Calculated properties

## ZrZnIn (space group C2/m)
r2SCAN results
unit cell volume (Z = 4): 235.0 Å³
volume per atom: 19.58 Å³

## diamond cubic Sn
LDA results
unit cell volume (8 atoms): 263.7 Å³

## VCaO₃F (space group P2₁/m, No. 11)
r2SCAN results
unit cell volume (12 atoms): 143.9 Å³
volume per atom: 11.99 Å³

## Ga₄SnCdO₈ (space group F-43m, No. 216)
PBEsol results
unit cell volume (Z = 4): 668.1 Å³

## CuAlCl4 (space group Pna21)
r2SCAN+rVV10 results
unit cell volume (24 atoms): 563.3 Å³

## Ag2PdH4 (space group I4/mmm)
PBEsol results
unit cell volume: 142.1 Å³
number of atoms in the cell: 14

## Cu₃Pt₆WMo₂ (space group Cmmm, No. 65)
r2SCAN+rVV10 results
unit cell volume: 339.7 Å³
number of formula units Z: 2

## Sr2MnGaO5 (space group Ima2)
r2SCAN+U results
unit cell volume (36 atoms): 480.6 Å³

## SrScPO (space group Pmc21)
SG4 results
unit cell volume (Z = 2): 184.6 Å³

## Sn₃Ge₃Se₅Te (space group P4mm, No. 99)
r2SCAN results
unit cell volume: 314.3 Å³
number of formula units Z: 1

## In₄NPAs₂ (space group R3m, No. 160)
LDA results
unit cell volume (hexagonal axes): 567.1 Å³
number of formula units Z: 3

## URb₂Cs₃S₆ (space group C2/m, No. 12)
r2SCAN+rVV10 results
unit cell volume (Z = 2): 825.8 Å³

## HfAg₂TeO₆ (space group R3, No. 146)
r2SCAN results
unit cell volume (hexagonal axes): 415.4 Å³
number of atoms in the cell: 30

## Ti₄CSb₂P (space group P-3m1, No. 164)
LAK results
unit cell volume: 134.5 Å³
number of formula units Z: 1

## VNb₄Si (space group P4/mcc, No. 124)
MACE-MPA-0 (machine-learned potential) results
unit cell volume (Z = 2): 202.7 Å³

## Al₄Ir₃ (space group C2/m, No. 12)
PET-MAD-S 1.6 (machine-learned potential) results
unit cell volume (Z = 2): 207.9 Å³
volume per atom: 14.85 Å³

## MnTe2 (space group Fd-3m)
PBE results
unit cell volume: 1300 Å³
number of atoms in the cell: 48

## Ga₂AuAg₇Sb (space group Cm, No. 8)
MACE-MPA-0 (machine-learned potential) results
unit cell volume (22 atoms): 406.3 Å³
volume per atom: 18.47 Å³

## PtNiCo₄ (space group Pmmm, No. 47)
r2SCAN results
unit cell volume (6 atoms): 69.78 Å³

## pyrochlore Mn₂Y₂O₇
r2SCAN+U+rVV10 results
unit cell volume (Z = 8): 967.1 Å³
volume per atom: 10.99 Å³

## W₂SiGe (space group P2/m, No. 10)
PBEsol results
unit cell volume: 59.34 Å³
number of formula units Z: 1

## antifluorite PtK₂Cl₆
r2SCAN+rVV10 results
unit cell volume (36 atoms): 901.8 Å³

## Pd₅NiFe₆ (space group Immm, No. 71)
r2SCAN results
unit cell volume (Z = 2): 318.7 Å³

## Fe₃Ba₄O₁₀ (space group Cmce, No. 64)
r2SCAN+U results
unit cell volume (Z = 4): 967.6 Å³